DFT results

HSE06 hybrid DFT run on Ba₂Sn in Pnma, interstitial Sn (Snᵢ) (remark: further charges may be stable) finished: donor level (+1/0) above Ev = 0.21 eV, donor level (+1/0) below Ec = 0.15 eV
r2SCAN+rVV10 with HSE06 band edges run on In2Se2S in C2/m, interstitial H (remark: The perfect crystal gains by a distortion that a defect or a carrier set off in another calculation, so it is probably unstable at 0 K, and these numbers are for the undistorted form) finished: transition level (+1/-1) above Ev = 1.69 eV, transition level (+1/-1) below Ec = 0.30 eV
r2SCAN with HSE06 band edges run on Ca₅SeS₄ in C2/m, H interstitial (Hᵢ) finished: transition level (+1/-1) above Ev = 1.98 eV, transition level (+1/-1) below Ec = 1.25 eV
HSE06 hybrid DFT run on wurtzite GaN in P63mc, Ca on Ga's site next to In on Ga's site finished: donor level (+1/0) above Ev = 0.07 eV, donor level (+1/0) below Ec = 3.12 eV, acceptor level (0/-1) above Ev = 0.52 eV, acceptor level (0/-1) below Ec = 2.68 eV
DD-RSH-CAM run on KBaYSi₂O₇ in P2₁/c, F atom occupying an O lattice site (FO), atomic position 4e: 0.26, 0.54, 0.63 finished: transition level (+1/-1) above Ev = 6.96 eV, transition level (+1/-1) below Ec = 1.68 eV
r2SCAN with HSE06 band edges run on perovskite SrHfS₃ in Pnma, Nb atom occupying a Hf lattice site (NbHf) (remark: further charges may be stable) finished: donor level (+1/0) above Ev = 1.52 eV, donor level (+1/0) below Ec = 0.80 eV, double acceptor level (-1/-2) above Ev = 2.22 eV, double acceptor level (-1/-2) below Ec = 0.10 eV
PBE0 run on wurtzite AlN in P6₃mc, C-Y pair (CN–YAl) finished: transition level (+3/0) above Ev = 1.00 eV, acceptor level (0/-1) above Ev = 2.86 eV
r2SCAN with HSE06 band edges run on BeSnP₂ in I4̄2d, Sn-on-P antisite (SnP) finished: donor level (+1/0) above Ev = 0.35 eV, donor level (+1/0) below Ec = 1.29 eV, acceptor level (0/-1) above Ev = 0.91 eV, acceptor level (0/-1) below Ec = 0.73 eV
r2SCAN with HSE06 band edges run on Li₄GeO₄ in Cmcm, O vacancy (VO), Wyckoff position 8f (0, 0.2, 0.51) (remark: further charges may be stable) finished: double donor level (+2/+1) above Ev = 2.05 eV, double donor level (+2/+1) below Ec = 4.14 eV, donor level (+1/0) above Ev = 2.52 eV, donor level (+1/0) below Ec = 3.67 eV
HSE06 hybrid DFT run on Li2CdSnS4 in Pmn21, S vacancy, site 2a at 0 0.68 0.63 finished: transition level (+2/0) above Ev = 1.22 eV, transition level (+2/0) below Ec = 1.85 eV
r2SCAN with HSE06 band edges run on LiGaSi2O6 in C2/c, interstitial H (remark: The perfect crystal gains by a distortion that a defect or a carrier set off in another calculation, so it is probably unstable at 0 K, and these numbers are for the undistorted form) finished: transition level (+1/-1) above Ev = 4.83 eV, transition level (+1/-1) below Ec = 1.68 eV
HSE06 hybrid DFT run on InAsS₃ in Cmc2₁, Se atom occupying an As lattice site (SeAs) (remark: further charges may be stable) finished: transition level (+1/-1) above Ev = 0.63 eV, transition level (+1/-1) below Ec = 0.87 eV
HSE06 hybrid DFT run on Zn₂Si₂AsP₃ in C2, Nb atom occupying a Si lattice site (NbSi) finished: donor level (+1/0) above Ev = 0.54 eV, donor level (+1/0) below Ec = 1.36 eV, acceptor level (0/-1) above Ev = 1.42 eV, acceptor level (0/-1) below Ec = 0.48 eV
HSE06 hybrid DFT run on β-Ga₂O₃ in C2/m, N-Ti pair (NO–TiGa) (remark: N_O–Ti_Ga(+5) may not be converged; N_O–Ti_Ga(+4) may not be converged; the host may rearrange around N_O–Ti_Ga(+5)) finished: transition level (+5/+4) above Ev = 0.50 eV, transition level (+5/+4) below Ec = 3.68 eV
DD-RSH-CAM run on BaP₃ in C2/m, Ge atom occupying a P lattice site (GeP), Wyckoff position 4i (0.41, 0, 0.02) finished: donor level (+1/0) above Ev = 0.10 eV, donor level (+1/0) below Ec = 1.10 eV, acceptor level (0/-1) above Ev = 0.47 eV, acceptor level (0/-1) below Ec = 0.72 eV
DD-RSH-CAM run on ZrO₂ in Pca2₁, Mg atom occupying a Zr lattice site (MgZr) finished: double donor level (+2/+1) above Ev = 0.53 eV, double donor level (+2/+1) below Ec = 5.92 eV, donor level (+1/0) above Ev = 1.75 eV, donor level (+1/0) below Ec = 4.69 eV, transition level (0/-2) above Ev = 2.09 eV, transition level (0/-2) below Ec = 4.35 eV